First-principles data

Q: What does r2SCAN give for Sc$_{3}$PaS$_{6}$ (scandium protactinium sulfide) in P2$_{1}$/m?
A: The total magnetic moment per atom is 0.1 Bohr magnetons per atom.

Q: What does r2SCAN+rVV10 give for InAsSe in Pnma?
A: The total magnetic moment per atom is 0.0 Bohr magnetons per atom.

Q: What does r2SCAN give for Ti$_{2}$ReB$_{2}$ (titanium rhenium boride) in P4/mbm?
A: The total magnetic moment per atom is 0.0 Bohr magnetons per atom.

Q: What does r2SCAN+U+rVV10 give for CaCr2F12 in P-1?
A: The total magnetic moment per atom is 0.1 Bohr magnetons per atom.

Q: What does r2SCAN+rVV10 give for Mg2Be(CN2)3 in Pc?
A: The total magnetic moment per atom is 0.0 Bohr magnetons per atom.

Q: What does r2SCAN give for Y4Mg5Zr in P4/mmm?
A: The total magnetic moment per atom is 0.1 Bohr magnetons per atom.

Q: What does r2SCAN give for Ce$_{6}$O$_{5}$N in C2/m?
A: The total magnetic moment per atom is 0.0 Bohr magnetons per atom.

Q: What does r2SCAN+rVV10 give for ZnTiSb2O6 in I-42d?
A: The total magnetic moment per atom is 0.0 Bohr magnetons per atom.

Q: What does r2SCAN+rVV10 give for CeEuTe$_{4}$ (cerium europium telluride) in P4mm?
A: The total magnetic moment per atom is 1.3 Bohr magnetons per atom.

Q: What does r2SCAN give for Co$_{3}$MoN$_{4}$ (cobalt molybdenum nitride) in Pmn2$_{1}$?
A: The total magnetic moment per atom is 0.0 Bohr magnetons per atom.

Task: estimate the LDA result for ZrTa$_{2}$Fe$_{3}$ intermetallic in P4/mmm.
Answer: total magnetic moment per atom 0.3 Bohr magnetons per atom

Task: estimate the r2SCAN result for Cs$_{3}$AgAl$_{4}$O$_{8}$ (cesium silver aluminum oxide) in Pca2$_{1}$.
Answer: total magnetic moment per atom 0.0 Bohr magnetons per atom

Task: estimate the r2SCAN result for NbMo$_{3}$Fe$_{8}$ intermetallic in P3m1.
Answer: total magnetic moment per atom 1.8 Bohr magnetons per atom

Task: estimate the r2SCAN result for GaAl$_{2}$C (gallium aluminum carbide) in P3m1.
Answer: total magnetic moment per atom 0.0 Bohr magnetons per atom

Task: estimate the HSE06+D3 result for PbMg$_{7}$Ga$_{8}$Se$_{12}$S$_{8}$ in P3m1.
Answer: total magnetic moment per atom 0.0 Bohr magnetons per atom

Q: What does r2SCAN+rVV10 give for La$_{3}$Te$_{2}$S in P-3m1?
A: The total magnetic moment per atom is 0.0 Bohr magnetons per atom.

Task: estimate the HSE06 result for Sr2V3O9 in Cc.
Answer: total magnetic moment per atom 0.0 Bohr magnetons per atom

Q: What does r2SCAN give for BaFe$_{2}$P$_{4}$ (barium iron phosphide) in I4/mmm?
A: The total magnetic moment per atom is 0.0 Bohr magnetons per atom.

Task: estimate the r2SCAN result for perovskite KCuF3 in I4/mcm.
Answer: total magnetic moment per atom 0.0 Bohr magnetons per atom

Task: estimate the r2SCAN result for La$_{2}$Y$_{3}$Sc intermetallic in C2/c.
Answer: total magnetic moment per atom 0.0 Bohr magnetons per atom

Q: What does PBEsol give for FeCoNi3 in R3m (at 8 GPa)?
A: The total magnetic moment per atom is 1.2 Bohr magnetons per atom.

Q: What does r2SCAN+rVV10 give for Na$_{3}$Bi$_{3}$PaSe$_{8}$ (sodium bismuth protactinium selenide) in R-3m?
A: The total magnetic moment per atom is 0.0 Bohr magnetons per atom.

Task: estimate the r2SCAN result for Sc$_{2}$PCl$_{2}$ in P-3m1.
Answer: total magnetic moment per atom 0.0 Bohr magnetons per atom

Task: estimate the r2SCAN result for rock-salt YSe in Fm-3m.
Answer: total magnetic moment per atom 0.0 Bohr magnetons per atom